1. K2NiVSe4 (space group Fddd): r2SCAN+rVV10 AFM ordering temperature (T_N) 78 K, T_MFA 100 K, paramagnetic Curie–Weiss temperature -87 K, energy width of the spin-wave spectrum 60 meV, fastest spin-wave speed 42 km/s, smallest spin wave velocity 26 km/s